DFT results

1. Mo2B3 (No. 44): PBEsol+DMFT electronic heat capacity coefficient 4.250 mJ/(mol K²)
2. FeIn4 (No. 229): PBEsol+DMFT electronic heat capacity coefficient 40.085 mJ/(mol K²)
3. CoSeS (P213): PBEsol+DMFT electronic heat capacity coefficient 11.106 mJ/(mol K²)
4. Nb2B3 (Imm2): PBEsol+DMFT electronic heat capacity coefficient 7.520 mJ/(mol K²)
5. Pt2Pd8MgInGe2 (No. 139), +3.6% biaxial strain parallel to (001), zero out-of-plane strain: PBEsol+DMFT electronic heat capacity coefficient 11.68 mJ/(mol K²)
6. Mo2AsN (No. 25): PBEsol+DMFT electronic heat capacity coefficient 6.972 mJ/(mol K²)
7. Cr3Pd (No. 223): PBEsol+DMFT electronic heat capacity coefficient 23.064 mJ/(mol K²)
8. CoAuCuBi3 (No. 164), (11-20)-plane biaxial strain: -2.4%: PBEsol+DMFT electronic heat capacity coefficient 10.998 mJ/(mol K²)
9. MoTiSSe3 (No. 6): PBEsol+DMFT electronic heat capacity coefficient 10.296 mJ/(mol K²)
10. Pt2CoAl3 (No. 123): PBEsol+DMFT electronic heat capacity coefficient 9.270 mJ/(mol K²)
11. HfFeNiSi2 (No. 119), uniaxially strained by -2.4% along [001]: PBEsol+DMFT electronic heat capacity coefficient 12.620 mJ/(mol K²)
12. Ni2SnS4 (No. 227): PBEsol+DMFT electronic heat capacity coefficient 29.267 mJ/(mol K²)
13. Rh4Cu (No. 87): PBEsol+DMFT electronic heat capacity coefficient 17.485 mJ/(mol K²) [experiment: Rh0.8Cu0.2 (alloy, Fm-3m): Sommerfeld coefficient = 2.7 mJ/(mol K²) (low-temperature heat capacity)]
14. Co4Ni3Pt3Cu2 (No. 139): PBEsol+DMFT electronic heat capacity coefficient 217.9 mJ/(mol K²)
15. Hf5Mn4Cu (P4/mmm), +2.4% uniaxial strain along [110]: PBEsol+DMFT electronic heat capacity coefficient 41.90 mJ/(mol K²)
16. Ta2WRu (No. 225): PBEsol+DMFT electronic heat capacity coefficient 2.888 mJ/(mol K²)
17. NbO2 (No. 14), (001) surface, 7.6 Å thick film: PBEsol+DMFT electronic heat capacity coefficient 5.352 mJ/(mol K²)
18. Ru2NiSi2 (No. 156): PBEsol+DMFT electronic heat capacity coefficient 15.470 mJ/(mol K²)
19. LuTi2Ir2 (No. 139): PBEsol+DMFT electronic heat capacity coefficient 12.705 mJ/(mol K²)
20. Pt4Ni (No. 87): PBEsol+DMFT electronic heat capacity coefficient 26.480 mJ/(mol K²)
21. Ta5Pd (P-1): PBEsol+DMFT electronic heat capacity coefficient 10.878 mJ/(mol K²)
22. Ir2Ni (No. 164), uniaxially strained by +2% along [11-20]: PBEsol+DMFT electronic heat capacity coefficient 10.755 mJ/(mol K²)
23. RhCo3O (No. 221): PBEsol+DMFT electronic heat capacity coefficient 81.35 mJ/(mol K²)
24. TaWCo6 (No. 25), (001)-plane biaxial strain: -1%: PBEsol+DMFT electronic heat capacity coefficient 44.856 mJ/(mol K²)